compound; space group; method; λ; partial λ of the lowest three phonon branches relative to λ_tot [%]; superconducting transition temperature [K]; anisotropic superconducting transition temperature [K]; superconducting transition temperature from the McMillan formula [K]; Allen–Dynes T_c [K]
PaO2; Fm-3m; r2SCAN; 0.37; 27; 0.31; 0.32; 0.36; 0.37